| formula | symmetry | system | method | remark | result |
|---|---|---|---|---|---|
| K2BaPtO4 | I-4m2 | - | WC | - | volume 17 Å³/atom |
| AlNbO4 | C2/m | holes | r²SCAN + SOC | The holes are so heavy that they may hop rather than move in bands, which the calculation assumes | Seebeck coefficient at 900 K (doping 1e+18 per cm³) 791 μV/K; Seebeck coefficient at 900 K (doping 1e+19 per cm³) 593 μV/K; Seebeck coefficient at 900 K (doping 1e+20 per cm³) 394 μV/K; Seebeck coefficient at 900 K (doping 1e+21 per cm³) 193 μV/K |
| AsBa$_2$FO$_4$ | Pbcm | - | r2SCAN | - | density 5.01 g/cm³; energy above competing phases 16 meV/atom; cohesive energy 5.22 eV/atom |
| N$_4$SrWZn$_2$ | I-42m | at a temperature of 300 K | r2SCAN | - | lattice thermal conductivity 7.0 W/(m K); isotopically pure lattice thermal conductivity 7.1 W/(m K); lattice thermal conductivity in 100 nm grains 4.7 W/(m K); lattice thermal diffusivity 2.9 mm²/s; isochoric heat capacity 2.39 MJ/(m³ K); heat capacity weighted anharmonic linewidth percent of frequency 2.6 |
| AcC$_3$N$_6$Y | R3 | - | r²SCAN shifted to the HSE06 gap | - | refractive index at long wavelengths 1.87; electronic permittivity 3.49; refractive index at 589 nm 1.92; birefringence at long wavelengths 0.459; birefringence at 589 nm 0.508; Abbe number 25 |
| Ag8Pb | I4/mmm | - | PET-MAD-S 1.6 (machine-learned potential) | - | shear modulus (Hill average) 20.27 GPa; Young's modulus (Hill average) 55.86 GPa; elastic constant C11 109.9 GPa; elastic constant C12 48.12 GPa; elastic constant C13 68.56 GPa; elastic constant C33 95.67 GPa |
| (110) CCoY surface | P4/mmm | - | r2SCAN | - | work function 3.7 eV |
| (001) Ba$_2$Ge$_2$O$_7$Sr surface | I4/mmm | - | HSE06, with the vacuum from r²SCAN | - | surface ionisation energy by HSE06 at the most stable face 3.75 eV; surface electron affinity by HSE06 0.58 eV |